{"compound": "MgV2O2F8", "space_group": "C2/m", "method": "r2SCAN+rVV10", "compression modulus [GPa]": 26}
{"compound": "Mo3W2Ta", "space_group": "P4/mmm", "method": "r2SCAN meta-GGA", "compression modulus [GPa]": 278}
{"compound": "GaV3N", "space_group": "Cmcm", "method": "r2SCAN meta-GGA", "compression modulus [GPa]": 155}
{"compound": "Ta2Nd2O7Cl2", "space_group": "C2/m", "method": "r2SCAN meta-GGA", "compression modulus [GPa]": 141}
{"compound": "Cu3OF5", "space_group": "P-1", "method": "r2SCAN meta-GGA", "compression modulus [GPa]": 87}
{"compound": "SnCa3Se4", "space_group": "Pm-3m", "method": "r2SCAN meta-GGA", "compression modulus [GPa]": 53}
{"compound": "Ca5Ge2Si", "space_group": "I4/mcm", "method": "r2SCAN meta-GGA", "compression modulus [GPa]": 42}
{"compound": "CH3NH3AsO2·H2O", "space_group": "P21", "method": "r2SCAN+rVV10", "compression modulus [GPa]": 23}
{"compound": "Ba2Ca2Bi3", "space_group": "C2/m", "method": "r2SCAN+rVV10", "compression modulus [GPa]": 28}
{"compound": "SnAlO3", "space_group": "P-31m", "method": "r2SCAN meta-GGA", "compression modulus [GPa]": 117}
{"compound": "PtPd3Sr2", "space_group": "R-3m", "method": "r2SCAN meta-GGA", "compression modulus [GPa]": 100}
{"compound": "SrNiGa6", "space_group": "P4/mmm", "method": "r2SCAN meta-GGA", "compression modulus [GPa]": 76}
{"compound": "Ta4SnB3", "space_group": "P63/mmc", "method": "r2SCAN meta-GGA", "compression modulus [GPa]": 211}
{"compound": "thallium fluorosilicate", "space_group": "Fm-3m", "method": "r2SCAN meta-GGA", "compression modulus [GPa]": 26}
{"compound": "Fe2NiSi", "space_group": "F-43m", "method": "r2SCAN meta-GGA", "compression modulus [GPa]": 211}
{"compound": "C12H12Br2CdN4O6", "space_group": "Fdd2", "method": "r2SCAN+rVV10", "compression modulus [GPa]": 15}
{"compound": "MoTaTe4", "space_group": "Pmn21", "method": "r2SCAN+rVV10", "compression modulus [GPa]": 48}
{"compound": "Hf5SrBa4O15", "space_group": "R-3m", "method": "r2SCAN meta-GGA", "compression modulus [GPa]": 172}
{"compound": "IrAgNi2Al4", "space_group": "I4mm", "method": "r2SCAN meta-GGA", "compression modulus [GPa]": 167}
{"compound": "grattarolaite (Fe3O3(PO4))", "space_group": "R3m", "method": "r2SCAN meta-GGA", "compression modulus [GPa]": 155}
{"compound": "VYS4", "space_group": "I41/amd", "method": "PET-OMAD-S (machine-learned potential)", "compression modulus [GPa]": 57}
{"compound": "Cd4Se3S", "space_group": "Pmn21", "method": "r2SCAN meta-GGA", "compression modulus [GPa]": 53}
{"compound": "Pt3ScGe", "space_group": "P4mm", "method": "MACE-MPA-0 (machine-learned potential)", "compression modulus [GPa]": 115}
{"compound": "ZnCo4Mn3", "space_group": "R-3m", "method": "DFT (PBEsol)", "compression modulus [GPa]": 228}
{"compound": "BaS2", "space_group": "I4/mcm", "method": "r2SCAN+rVV10", "compression modulus [GPa]": 49}
{"compound": "Mo3Ta4", "space_group": "R-3m", "method": "r2SCAN meta-GGA", "compression modulus [GPa]": 233}
{"compound": "Ti5Zn3Mg2O15", "space_group": "R-3", "method": "r2SCAN+U", "compression modulus [GPa]": 188}
{"compound": "C9H9BN6O3", "space_group": "P63/m", "method": "r2SCAN+rVV10", "compression modulus [GPa]": 17}
{"compound": "Ta7Sb2O", "space_group": "I4/mmm", "method": "r2SCAN meta-GGA", "compression modulus [GPa]": 76}
{"compound": "stibnite diantimony trisulfide", "space_group": "Pnma", "method": "rev-vdW-DF2", "compression modulus [GPa]": 30, "experimental value": "bulk modulus = 26.9 GPa"}
{"compound": "MgCa2Sr", "space_group": "P4mm", "method": "r2SCAN meta-GGA", "compression modulus [GPa]": 19}
{"compound": "Mg5B3O9F", "space_group": "Pnma", "method": "r2SCAN meta-GGA", "compression modulus [GPa]": 133}